DFT results

[r2SCAN+rVV10] non-crystalline Si:H (12 at.% H, 2.144 g/cm3) (remark: a learned potential made the glass): specific heat capacity in the harmonic approximation at 100 K = 0.304 kJ/(kg K), specific heat capacity in the harmonic approximation at 150 K = 0.474 kJ/(kg K), specific heat capacity in the harmonic approximation at 200 K = 0.605 kJ/(kg K), specific heat capacity in the harmonic approximation at 250 K = 0.697 kJ/(kg K), specific heat capacity in the harmonic approximation at 300 K = 0.761 kJ/(kg K), specific heat capacity in the harmonic approximation at 400 K = 0.839 kJ/(kg K)
[DFT-PBEsol] AlZn2V in P4/mmm: lowest q = 0 optical phonon frequency ν_opt (minus sign if imaginary) = 166.8 1/cm
[DFT-HSE06] Zn4Co3Rh in P4/mmm (remark: doubtful: the cell isn't fully relaxed): mean density of states in a window of roughly ±0.2 eV centred on EF = 0.328 states/eV per atom, spin polarization around the Fermi energy = -13.63 %, C11 = 92.47 GPa, C12 = 1.85 GPa, C13 = 158.4 GPa, C33 = 37.01 GPa
[r2SCAN+rVV10] non-crystalline AlTiHfOx (Al:Ti:Hf = 68:25:7) (remark: a learned potential made the glass): mass density ρm = 3.974 g/cm³, elastic modulus (E) = 156.910 GPa, average coordination number of the cations = 5.031, mean bond distance = 1.875 angstrom, ΔE_form = -3.278 eV atom⁻¹
[DFT-r2SCAN] Al3Ti2Hf3 in P63/mcm: electric field gradient (EFG) Vzz at hafnium nuclei = 8.94 ×10²¹ V/m², EFG asymmetry parameter η at the Hf site = 0.99, modulus of the hafnium nuclear quadrupole coupling e²Qq/h = 729 MHz, max. NQR freq. (Hf) = 140 MHz, electric field gradient (EFG) Vzz at titanium nuclei = -1.97 ×10²¹ V/m², EFG asymmetry parameter η at the Ti site = 0.00
[PBE0] wurtzite BeO in P63mc, B incorporated on the Be sublattice paired with an O vacancy (B_Be–V_O) (remark: B_Be–v_O(-3) can rearrange into a lower defect; B_Be–v_O can rearrange into a lower defect): complex binding energy (B_Be^3- + V_O^0 ⇌ (B_Be–V_O)^3-, positive = bound) = 2.28 eV
[DFT-r2SCAN] InHf5S8 in C2/m: resistivity × MFP, worst axis = 76.7 ×10⁻¹⁶ Ω m²
[r2SCAN+U+rVV10] MnS2O8 in C2/m: density-of-states mass of conduction electrons = 9.4 mₑ, Nc at 300 K = 7.2e+20 per cm³, energy of the next same-spin conduction band above the lowest conduction band = 0.32 eV, hole eff. mass = 9.4 mₑ, mdh* = 17 mₑ, effective density of states at the valence band edge at 300 K = 1.7e+21 per cm³